Calculated properties

When Zn<sub>2</sub>Te<sub>3</sub>O<sub>8</sub> (space group C2/c) is calculated with revPBE (remark: it relaxed far from the starting structure), the cell volume is 947.4 Å³ and the number of atoms in the cell is 52.